First-principles data

* Fe2Co2Al (No. 166): DFT-r2SCAN Fe-site V_zz 1.72 ×10²¹ V/m², EFG asymmetry parameter η at the Fe site 0.00, Co-site V_zz 0.69 ×10²¹ V/m², EFG asymmetry parameter η at the Co site 0.00, size of the Co NMR quadrupolar coupling C_Q 7.04 MHz, frequency of the uppermost Co NQR line 1.51 MHz
* BaAgZrF7 (No. 62): DFT-r2SCAN Ag-site V_zz -2.01 ×10²¹ V/m², EFG asymmetry parameter η at the Ag site 0.27, Ba-site V_zz -4.44 ×10²¹ V/m², EFG asymmetry parameter η at the Ba site 0.41, size of the Ba NMR quadrupolar coupling C_Q 25.3 MHz, frequency of the uppermost Ba NQR line 13.0 MHz
* K2Pt(PO4)2 (P-3): DFT-r2SCAN K-site V_zz -1.59 ×10²¹ V/m², EFG asymmetry parameter η at the K site 0.00, size of the K NMR quadrupolar coupling C_Q 2.32 MHz, frequency of the uppermost K NQR line 1.16 MHz, P-site V_zz -2.46 ×10²¹ V/m², EFG asymmetry parameter η at the P site 0.00
* TaPt2Cu (No. 59): DFT-r2SCAN Ta-site V_zz 4.81 ×10²¹ V/m², size of the Ta NMR quadrupolar coupling C_Q 369 MHz, frequency of the uppermost Ta NQR line 79.0 MHz, Cu-site V_zz 2.17 ×10²¹ V/m², EFG asymmetry parameter η at the Cu site 0.33